Computed values

Within r2SCAN meta-GGA, Mg2Zr2C (space group R-3m) is found to have an Im ε_inter at ħω = 3 eV of 7.7 and an Im ε_inter at ħω = 5 eV of 6.3. Within HSE06 with r2SCAN's spin-orbit shift, monolayer WSeTe stacked on monolayer MgAl2Se4 is found to have a calculated band gap of MgAl2Se4 of 2.101 eV and a calculated band gap of WSeTe of 1.493 eV. orthorhombic AsNi2Sc6 (space group Immm, No. 71) was studied in r2SCAN meta-GGA, where its As 4p PDOS per atom integrated over occupied states equals 4.1 and its occupied As 4p band center relative to the Fermi level equals -3.82 eV. Within r2SCAN meta-GGA, trigonal CaGeHIn (space group P3m1, No. 156) is found to have a CBM effective mass of 0.28 mₑ. orthorhombic CuPt2 (space group Pnma, No. 62) was studied in r2SCAN meta-GGA, where its bulk resistivity times mean free path along the axis where the product is largest equals 16.1 ×10⁻¹⁶ Ω m². monoclinic LiOH·H2O (space group C2/m, No. 12) was studied in r2SCAN+rVV10, where its C11 equals 55.3 GPa, its C12 equals 32.9 GPa, its C13 equals 24.6 GPa, its C22 equals 78.7 GPa, its C23 equals 33.6 GPa and its C33 equals 56.8 GPa. Within r2SCAN + SOC, hexagonal GaRu3Y2 (space group P6_3/mmc, No. 194) is found to have an orbital contribution to the Y magnetic moment with spins oriented along the c axis of -0.002 μ_B. Within r2SCAN+rVV10, monoclinic C18H12N2NiS2 (space group P2_1/c, No. 14) is found to have a principal EFG component V_zz at the N site of -6.34 ×10²¹ V/m², a N quadrupolar asymmetry parameter η_Q of 0.09, a magnitude of the N quadrupole coupling constant of 3.13 MHz, a N NQR frequency ν_NQR (highest line) of 2.42 MHz, a principal EFG component V_zz at the Ni site of 5.84 ×10²¹ V/m² and a Ni quadrupolar asymmetry parameter η_Q of 0.20. Hg on Cd's site in HgCd3S4 (space group P-43m) was studied in HSE06 hybrid DFT (remark: further charges may be stable), where its (2+/0) transition level above the valence band equals 0.07 eV and its (2+/0) transition level below the conduction band equals 1.59 eV. Within HSE06 hybrid DFT, rhombohedral AuNi2Sn4(10-11) surface (space group R-3m, No. 166) (d_slab = 3.6 Å) is found to have a calculated VBM–CBM gap of 0.00 eV. Li2Cd3Br8 (space group C2/m) was studied in r2SCAN+rVV10, where its E_hull equals 28 meV/atom, its crystal binding energy relative to isolated atoms equals 2.70 eV/atom and its calculated density equals 4.62 g/cc. Within r2SCAN+rVV10, triclinic O14P4Sn3 (space group P-1, No. 2) is found to have a heat of formation of -2.14 eV/atom.